Computed values

Task: estimate the r2SCAN result for SrCoIn6 (No. 123).
Answer: plasma frequency 3.46 eV, root-mean-square Fermi velocity 5.48 ×10⁵ m/s, minimum unscreened plasma frequency 3.41 eV and maximum plasma frequency 3.55 eV

Task: estimate the r2SCAN result for RhPd2Zn5 (No. 139).
Answer: plasma frequency 5.52 eV, root-mean-square Fermi velocity 8.26 ×10⁵ m/s, product of resistivity and mean free path 13.8 ×10⁻¹⁶ Ω m², minimum unscreened plasma frequency 5.51 eV, maximum plasma frequency 5.52 eV and electrical resistivity times electron mean free path (ρ·λ) for transport along the best axis 13.7 ×10⁻¹⁶ Ω m²